| Crystal | Symmetry | Method | S$_1$ exciton binding energy (BSE) [eV] | Splitting between the lowest singlet and the lowest bright exciton [meV] | Energy of the first non-dark singlet exciton relative to the lowest singlet [meV] | Total oscillator strength per unit volume of the lowest-energy bright exciton [per nm³] | Lowest bright exciton oscillator strength for optimally polarised light [per nm³] | Exciton singlet–triplet splitting [meV] |
|---|---|---|---|---|---|---|---|---|
| Na$_2$CdS$_2$ (sodium cadmium sulfide) | Ibam, orthorhombic | the Bethe-Salpeter equation (on r2SCAN's bands) | 0.230 | 0.000 | 0.000 | 0.59 | 1.8 | 27.1 |